| formula | symmetry | method | result |
|---|---|---|---|
| ScRh4Ga3 | Pmmm | r2SCAN meta-GGA | unit cell volume 113.7 Å³; number of formula units Z 1 |
| TaRhCoZn | I-4m2 | GGA-PBEsol | cell volume V 107.3 Å³; number of formula units Z 2 |